{"compound": "Cu2Ti3O8", "space_group": "C2/m, no. 12", "method": "r2SCAN", "elastic constant (C11) [GPa]": 175, "elastic constant (C12) [GPa]": 69.4, "elastic constant (C13) [GPa]": 85.0, "elastic constant (C22) [GPa]": 384, "elastic constant (C23) [GPa]": 122, "elastic constant (C33) [GPa]": 278}
{"compound": "GaPTeS3", "space_group": "P1, no. 1", "method": "r2SCAN+rVV10", "elastic constant (C24) [GPa]": -7.6, "elastic constant (C25) [GPa]": 3.9, "elastic constant (C26) [GPa]": -3.6, "elastic constant (C34) [GPa]": -3.6, "elastic constant (C35) [GPa]": 4.1, "elastic constant (C36) [GPa]": 2.2}
{"compound": "Cr2Ti4O11", "space_group": "P-1", "method": "r2SCAN+U", "elastic constant (C45) [GPa]": 16.9, "elastic constant (C46) [GPa]": 12.3, "elastic constant (C56) [GPa]": -14.9}
{"compound": "C6H20I4N2O2Pb", "space_group": "P2_1/c, no. 14", "method": "r2SCAN+rVV10", "elastic constant (C11) [GPa]": 25.9, "elastic constant (C12) [GPa]": 10.7, "elastic constant (C13) [GPa]": 10.7, "elastic constant (C22) [GPa]": 32.0, "elastic constant (C23) [GPa]": 15.3, "elastic constant (C33) [GPa]": 24.7}